Computed values

When Sc6GaTe2 (space group P-62m) is calculated with PBEsol, the volume of the conventional unit cell (Z = 1) is 195.3 Å³ and the volume per atom is 21.70 Å³. When InCdPS (space group R3m) is calculated with PET-OMAD-S (machine-learned potential), the cell volume V (hexagonal axes) is 301.5 Å³ and the number of atoms in the cell is 12. When NiCo4Fe5 (space group P4/mmm) is calculated with EAM (force field), the conventional cell volume is 114.0 Å³, the number of formula units Z is 1 and the volume per atom is 11.40 Å³. We ran r²SCAN on ScBa5O6 (space group C2/m) and found that its cell volume is 450.5 Å³, its number of formula units Z is 2 and its volume per atom is 18.77 Å³.